{"compound": "La2ZnRhO6", "space_group": "R-3", "method": "r2SCAN meta-GGA", "magnetic moment [μB per formula unit]": 1.0}
{"compound": "TmMgGa", "space_group": "P-62m", "method": "r2SCAN meta-GGA", "remark": "4f moments left out", "magnetic moment [μB per formula unit]": 0.00}
{"compound": "O8Rb3Ta", "space_group": "I-42m", "method": "r2SCAN+rVV10", "magnetic moment [μB per formula unit]": 0.00}
{"compound": "I7Nb3S", "space_group": "C2/m", "method": "r2SCAN+D4", "magnetic moment [μB per formula unit]": 0.00}
{"compound": "sillenite Bi12CrO20", "method": "r2SCAN+U", "magnetic moment [μB per formula unit]": 2.00}
{"compound": "CaCrO8P2", "space_group": "P-3", "method": "r2SCAN+U", "magnetic moment [μB per formula unit]": 2.00}
{"compound": "FeNi4S4", "space_group": "I-42m", "method": "r2SCAN meta-GGA", "magnetic moment [μB per formula unit]": 0.1}
{"compound": "Sr2Ca5Ni2", "space_group": "Cmce", "method": "r2SCAN meta-GGA", "magnetic moment [μB per formula unit]": 0.00}
{"compound": "Fe3LiP12Pd", "space_group": "R-3", "method": "r2SCAN meta-GGA", "magnetic moment [μB per formula unit]": 0.00}
{"compound": "B2Co3Lu", "space_group": "P6/mmm", "method": "optB88-vdW", "magnetic moment [μB per formula unit]": 0.00}
{"compound": "Mn3Pt2Ni5", "space_group": "Pmmm", "method": "r2SCAN meta-GGA", "remark": "another spin order may be lower", "magnetic moment [μB per formula unit]": 15.89}
{"compound": "Fe3MnZr2", "space_group": "R-3m", "method": "r2SCAN meta-GGA", "magnetic moment [μB per formula unit]": 7.09}
{"compound": "Ag9NiSn3", "space_group": "P31m", "method": "DFT (PBE)", "magnetic moment [μB per formula unit]": 0.00}
{"compound": "CoSb3Zr5", "space_group": "P63/mcm", "method": "DFT (PBE)", "magnetic moment [μB per formula unit]": 0.00}
{"compound": "Fe3Lu2Ru3Si4", "space_group": "P2/m", "method": "revPBE+U", "remark": "another spin order may be lower", "magnetic moment [μB per formula unit]": 4.29}
{"compound": "Ga2MnS3Te", "space_group": "P1", "method": "r2SCAN meta-GGA", "magnetic moment [μB per formula unit]": 0.00}
{"compound": "IrPt5Zn3Al3", "space_group": "P3m1", "method": "MS2", "magnetic moment [μB per formula unit]": 0.00}
{"compound": "GeO5Sc2", "space_group": "C2/c", "method": "r2SCAN+rVV10", "magnetic moment [μB per formula unit]": 0.00}
{"compound": "Al5CoZr", "space_group": "P4/mmm", "method": "r2SCAN meta-GGA", "magnetic moment [μB per formula unit]": 0.00}
{"compound": "MnRhSb6", "space_group": "C2/m", "method": "DFT (PBE)", "remark": "other calculations of this phase find no net moment", "magnetic moment [μB per formula unit]": 2.00}
{"compound": "CuO8P2Ti", "space_group": "P21/m", "method": "r2SCAN+U", "magnetic moment [μB per formula unit]": 0.00}
{"compound": "Fe2SeTe", "space_group": "Pmmn", "method": "DFT (PBEsol)", "remark": "another spin order may be lower", "magnetic moment [μB per formula unit]": 3.18}
{"compound": "Co3Mo", "space_group": "P4/mmm", "method": "r2SCAN meta-GGA", "remark": "another spin order may be lower", "magnetic moment [μB per formula unit]": 4.70}
{"compound": "FeLa2O6Ti", "space_group": "Fm-3m", "method": "LAK", "remark": "another spin order may be lower", "magnetic moment [μB per formula unit]": 4.0}